Compound & Space group & Case & Method & Remark & Result \\
\hline
CuWO$_{3}$(NO$_{3}$) & P$\bar{6}$2m & - & r2SCAN+rVV10 & - & formation energy -1.0 eV atom⁻¹ \\
RbHCl$_{2}$ & I4/mcm & - & r2SCAN+D4 & - & formation energy -1.5 eV atom⁻¹ \\
Li$_{3}$GaAl$_{2}$O$_{6}$ & C2/m & - & r²SCAN & - & electron effective mass at 2° from the normal to the ab plane 0.81 mₑ; m$_{e}$* perpendicular to that axis 0.47 mₑ \\
Y$_{2}$PdPt$_{3}$Ga$_{4}$ & P$\bar{4}$m2 & - & r²SCAN & - & resistivity–mean free path product along the worst axis 40.7 ×10⁻¹⁶ Ω m² \\
(1 0 0)-oriented ErOs$_{2}$Si$_{2}$ surface & I4/mmm & d$_{slab}$ = 4.1 Å & SCAN+rVV10 & - & net spin moment 0.8 μB per atom \\
rock-salt PbTe & Fm-3m & +1.2% shear strain between [110] and [001] & r²SCAN & - & strain energy per atom 0.241 meV atom⁻¹; stress in shear 0.185 GPa \\
hexagonal K2SiF6 & P63mc & (21-30) surface, ending in F over F, half a plane of F, half a plane of K, half a plane of F, F, KSi and F & r²SCAN & - & outward relaxation of surface F atoms relative to the slab center -0.15 Å \\
Ta$_{2}$NbRh & Fm$\bar{3}$m & - & r²SCAN & - & Ta 5d contribution to N(E$_{F}$) in states per eV per Ta atom 0.42; Nb 4d contribution to N(E$_{F}$) in states per eV per Nb atom 0.29; Rh 4d contribution to N(E$_{F}$) in states per eV per Rh atom 0.54 \\
CuO (copper monoxide) & I4/m & - & r²SCAN & - & elastic tensor component C$_{16}$ -9.9 GPa \\
Rb$_{3}$Ti$_{3}$P$_{7}$S$_{25}$ & P6$_{3}$ & - & HSE & - & theoretical direct band gap 2.30 eV; bandgap calculated with spin–orbit coupling (SOC) 2.30 eV \\
CsLa(CO$_{3}$)$_{2}$ & C2/c & - & r²SCAN & - & V$_{zz}$(Cs) 3.06 ×10²¹ V/m²; EFG asymmetry parameter η at the Cs site 0.99; magnitude of C$_{Q}$(Cs) 0.253 MHz; position of the highest-frequency peak in the cesium NQR spectrum 0.049 MHz; V$_{zz}$(La) -9.42 ×10²¹ V/m²; EFG asymmetry parameter η at the La site 0.72 \\
monoclinic gallium sesquioxide & - & $\mathrm{Si_{Ga}}$–$\mathrm{V_{O}}$ & r²SCAN & Si_Ga–v_O(+3) has rearranged away from the named sites & (3+/+) defect level above the top of the valence band 2.07 eV \\
Rb5InPb8 & R-3m & (01-12) surface, ending in RbPb over Rb & r²SCAN & - & surface formation energy 0.2 J/m^2 \\
bixbyite In2O3 & Ia-3 & C on O's site next to a vacancy of O & PBE0 & C_O–v_O(+6) may not be converged; the host may rearrange around C_O–v_O(+4) & (6+/4+) defect level above the top of the valence band 1.89 eV \\
MnGa$_{2}$AlS$_{6}$ & C2/c & 300 K & r²SCAN & - & frequency at which the normalised accumulated lattice thermal conductivity reaches 50% 45 cm-1; frequency at which the normalised accumulated lattice thermal conductivity reaches 90% 90 cm-1 \\
(0 0 1)-oriented RuRh$_{2}$ surface & I4/mmm & d$_{slab}$ = 22.7 Å & LDA & - & work function φ 5.2 eV \\
C$_{9}$H$_{9}$Br$_{3}$N$_{2}$O$_{3}$ & P$\bar{1}$ & - & r2SCAN+rVV10 & - & elastic tensor component C$_{45}$ -3.3 GPa; elastic tensor component C$_{46}$ 1.9 GPa; elastic tensor component C$_{56}$ 3.2 GPa \\
Cu$_{2}$InCrO$_{4}$ & P$\bar{3}$m1 & - & r2SCAN+U & - & effective valence band density of states (300 K) 6.5e+20 per cm³; energy separation to the next valence band of the same spin 0.00 eV; magnitude of the VBM offset between spin channels 0.08 eV \\
amorphous C$_{56}$H$_{44}$ (2.308 g/cc) & - & - & r2SCAN+rVV10 & a learned potential made the glass; the glass is under strong stress; this method failed its lab check; its conductivities tend to be low & k$_{AF}$ (T = 100 K) 0.397 W m-1 K-1; k$_{AF}$ (T = 150 K) 0.692 W m-1 K-1; k$_{AF}$ (T = 200 K) 0.958 W m-1 K-1; k$_{AF}$ (T = 250 K) 1.19 W m-1 K-1; k$_{AF}$ (T = 400 K) 1.69 W m-1 K-1; k$_{AF}$ (T = 500 K) 1.90 W m-1 K-1 \\
(1 0 0)-oriented spinel MnRh$_{2}$O$_{4}$ surface & - & terminated by half a plane of Mn over 2 O, from the bulk band edges & HSE & - & surface electron affinity (EA) 2.6 eV \\
SrCaSn & P4/nmm & - & r²SCAN & - & E above hull 55 meV atom⁻¹; cohesive energy of the solid 3.13 eV atom⁻¹; density 3.78 g/cm³; formation energy E$_{f}$ calculated with spin–orbit coupling (SOC) -0.754 eV atom⁻¹ \\
Cu2SF & Imma & - & r²SCAN & - & ε$_{2}$^inter(3 eV) 1.2; ε$_{2}$^inter(5 eV) 5.1 \\
1T-hafnium(IV) sulfide & P$\bar{3}$m1 & - & r²SCAN & - & fixed-lattice dE_CBM/dT at room temperature -0.12 meV/K; zero-point renormalization of the conduction band minimum at fixed lattice parameters -51 meV; CB edge energy shift ΔE$_{c}$ at room temperature excluding lattice expansion -67 meV \\
HgAs$_{2}$O$_{6}$ & P$\bar{3}$1m & - & r2SCAN + spin-orbit coupling & - & Seebeck coefficient α at 900 K without doping -473 uV/K \\
BaAgB$_{3}$S$_{6}$ & Cc & - & r²SCAN & - & minimum boron–sulfur bond distance d$_{min}$ 1.78 Å; minimum silver–sulfur bond distance d$_{min}$ 2.53 Å; minimum barium–sulfur bond distance d$_{min}$ 3.18 Å \\
FeP$_{3}$O$_{9}$ (ferric metaphosphate) & P$\bar{1}$ & - & r2SCAN+U & - & number of electrons in occupied 3d states per Fe atom 5.6; occupied Fe 3d band center relative to the valence band maximum -6.21 eV; number of electrons in occupied 3p states per P atom 1.1; occupied P 3p band center relative to the valence band maximum -6.11 eV; number of electrons in occupied 2p states per O atom 5.0; occupied O 2p band center relative to the valence band maximum -3.43 eV \\
AsSe$_{2}$ & C2/m & nanosheet, 3-layer & MACE-MPA-0+D3(BJ) (machine-learned potential) & - & cleavage energy 0.4 J/m^2 \\
MoNCl$_{3}$ (molybdenum(VI) nitride trichloride) & P$\bar{1}$ & - & r2SCAN+rVV10 & - & E$_{exf}$ per unit area 10.5 meV Å⁻²; exfoliation energy per atom 38 meV atom⁻¹; monolayer ionization energy 8.03 eV; monolayer electron affinity 6.04 eV; geometric thickness of one layer (without vdW radii) 5.97 Å \\
C$_{7}$H$_{10}$O$_{5}$ & P2$_{1}$ & - & r2SCAN+rVV10 & - & mean Bader effective charge Q$_{B}$ of C 0.59 e; mean Bader effective charge Q$_{B}$ of H 0.18 e; mean Bader effective charge Q$_{B}$ of O -1.17 e \\
In2GeSb2Te7 & P-3m1 & - & rVV10 & - & cell volume per atom 32 A^3/atom \\
MnVF$_{6}$ & P$\bar{1}$ & - & r2SCAN + spin-orbit coupling & - & orbital magnetic moment of manganese with spins along [0.85 1 −0.51] -0.003 μB; orbital magnetic moment of vanadium with spins along [0.85 1 −0.51] -0.011 μB; orbital magnetic moment of manganese with spins along [0.48 −0.73 1] -0.002 μB; orbital magnetic moment of vanadium with spins along [0.48 −0.73 1] -0.030 μB \\
NaEuAs$_{2}$O$_{7}$ & C2 & - & r²SCAN & - & mean Bader effective charge Q$_{B}$ of Na 0.91 e; mean Bader effective charge Q$_{B}$ of Eu 2.21 e; mean Bader effective charge Q$_{B}$ of As 2.86 e; mean Bader effective charge Q$_{B}$ of O -1.26 e \\